DFT results

intermetallic TiVPd (P4/nmm)
functional: r2SCAN + SOC
mL(V) with spins along the c direction: -0.008 μ_B

NbFeNi2 (P4/mmm)
functional: r2SCAN + SOC
mL(Nb) with spins along the c direction: -0.016 μ_B
mL(Fe) with spins along the c direction: 0.044 μ_B
mL(Ni) with spins along the c direction: 0.006 μ_B
local orbital moment on Nb for spin quantisation along the a axis: -0.007 μ_B
local orbital moment on Ni for spin quantisation along the a axis: 0.005 μ_B

intermetallic Hf2MnRu (P4/mmm)
functional: r2SCAN + SOC
mL(Mn) with spins along the c direction: -0.032 μ_B
local orbital moment on Mn for spin quantisation along the a axis: -0.047 μ_B

Sr2Co2GaC (strontium cobalt gallium carbide) (Immm)
functional: r2SCAN + SOC
mL(Co) with spins along the c direction: 0.059 μ_B

C18H24CuN12O10V2 (P-1)
functional: r2SCAN + SOC
Cu orbital moment for magnetization along [0.29 1 0.59]: 0.022 μ_B
Cu orbital moment for magnetization along [1 −0.33 −0.20]: 0.023 μ_B

Fe2Pd6B (Fm-3m)
functional: r2SCAN + SOC
local orbital moment on Pd for spin quantisation along the a axis: 0.013 μ_B

FeVAsO6 (P42nm)
functional: r2SCAN + SOC
mL(V) with spins along the c direction: -0.014 μ_B
local orbital moment on V for spin quantisation along the a axis: -0.013 μ_B

intermetallic ScZrNi10 (Pmmm)
functional: r2SCAN + SOC
local orbital moment on Sc for spin quantisation along the a axis: -0.002 μ_B
local orbital moment on Zr for spin quantisation along the a axis: -0.003 μ_B
mL(Sc) with spins along the c direction: -0.003 μ_B